tetragonal ordered HgSn0.5Ge0.5P2 (space group #82) was studied in Boltzmann equation in r2SCAN, where its share of the lattice thermal conductivity that is tunnelling between modes at 300 K by the Boltzmann equation in r2SCAN equals 2.64 %, its ratio of the best direction's lattice thermal conductivity to the worst's at 300 K by the Boltzmann equation in r2SCAN equals 1.01, its lattice thermal conductivity in its worst direction at 300 K by the Boltzmann equation in r2SCAN equals 1.97 W/(m K), its mean width of the phonons, as a share of their frequency, at 300 K by the Boltzmann equation in r2SCAN equals 1.26 % and its mean lattice thermal conductivity in r2SCAN at 300 K equals 1.99 W/(m K).